Simulation summary

crystal, symmetry, functional, result
Ru4CuPtAl6, C2/m, rev-vdW-DF2, unit cell volume 324.5 Å³; number of atoms in the cell 24
Ag2SnPbI6, "P4/m, tetragonal", DFT-PBE, unit cell volume (Z = 1) 436.8 Å³
tellurium dioxide, "P3221, trigonal", r²SCAN+rVV10, unit cell volume 674.5 Å³; number of atoms in the cell 45
Na3Eu3GaAs4, "P63mc, hexagonal", PBE+U, unit cell volume 605.0 Å³; number of formula units Z 2
Hf2ZrTiO8, C2/m, DFT-r2SCAN, unit cell volume 288.2 Å³; number of atoms in the cell 24; volume per atom 12.01 Å³
TiV3, "P4/nmm, tetragonal", DFT-r2SCAN, unit cell volume (Z = 2) 115.4 Å³
InGa3N4, "P63mc, hexagonal", DFT-r2SCAN, unit cell volume 197.3 Å³; number of formula units Z 2; volume per atom 12.33 Å³
Mg4SnGe3N8, P1, PET-OMAD-S (machine-learned potential), unit cell volume 197.0 Å³; number of atoms in the cell 16
SrAl2Y, "Fm-3m, cubic", rMS-RPBEl, unit cell volume 432.1 Å³; number of atoms in the cell 16
Na2Bi2O2SSe, "Cm, monoclinic", DFT-r2SCAN, unit cell volume 935.7 Å³; number of atoms in the cell 48; volume per atom 19.49 Å³
Ruddlesden-Popper Ba2ZrO4, I4/mmm, vdW-DF, unit cell volume (Z = 2) 248.5 Å³
SmAlO3, Pnma, DFT-PBE, unit cell volume 215.0 Å³; number of formula units Z 4
PbHfO3, Pnma, r²SCAN+rVV10, unit cell volume (20 atoms) 294.8 Å³; volume per atom 14.74 Å³
BaInAu2Zn, "I-4m2, tetragonal", r²SCAN+SOC, unit cell volume (10 atoms) 244.6 Å³
Zr3Ru2Si4, C2/m, DFT-PBEsol, unit cell volume 290.7 Å³; number of formula units Z 2; volume per atom 16.15 Å³
hexagonal close-packed titanium, -, GFN1-xTB (tight binding), unit cell volume (2 atoms) 36.59 Å³
KLiCdS2, "P3m1, trigonal", PET-MAD-S 1.6 (machine-learned potential), unit cell volume 116.3 Å³; number of formula units Z 1; volume per atom 23.27 Å³
RbPd2P2, "I4/mmm, tetragonal", DFT-r2SCAN, unit cell volume (10 atoms) 228.2 Å³
CsMnBiCl6, "P312, trigonal", DFT-r2SCAN, unit cell volume (9 atoms) 317.2 Å³; volume per atom 35.24 Å³
V5RhSi2, "P-4m2, tetragonal", DFT-PBEsol, unit cell volume 100.5 Å³; number of formula units Z 1
rocksalt mercuric telluride, -, DFT-r2SCAN, unit cell volume 226.6 Å³; number of atoms in the cell 8; volume per atom 28.32 Å³
hcp cadmium metal, -, DFT-PBEsol, unit cell volume (2 atoms) 42.22 Å³
LaYAl2O6, R32, DFT-PBE, unit cell volume (hexagonal axes) 324.6 Å³; number of atoms in the cell 30
Ag2TlBSe4, "I-4, tetragonal", AM05, unit cell volume 377.3 Å³; number of atoms in the cell 16